{"formula": "silicon clathrate VIII", "xc": "r2SCAN shifted to the HSE06 gap", "direct optical absorption coefficient α at λ = 589 nm [per μm]": 1.1, "theoretical maximum power conversion efficiency of a 0.5 μm thick solar cell from direct absorption [%]": 18.3}
{"formula": "Sr₂TiVO₆", "sg": "C2/m, #12", "xc": "r2SCAN+U shifted to the HSE06 gap", "direct optical absorption coefficient α at λ = 589 nm [per μm]": 0.81, "theoretical maximum power conversion efficiency of a 0.5 μm thick solar cell from direct absorption [%]": 13.4}